compound, space group, case, method, remark, result
LaSbO4, P21/c, "Si on Sb's site, in the growth that favours it most", r²SCAN with HSE06 band edges, further charges may be stable, formation energy with Fermi level at valence band top (charge 0) 2.65 eV; formation energy with Fermi level at valence band top (charge -1) 4.24 eV
KMgBi, P4/nmm, -, HSE06 with spin–orbit coupling, -, undoped Seebeck coefficient with scattering by density of states (300 K) -730 μV/K; undoped Seebeck coefficient with scattering by density of states (600 K) -363 μV/K; undoped Seebeck coefficient with scattering by density of states (900 K) -244 μV/K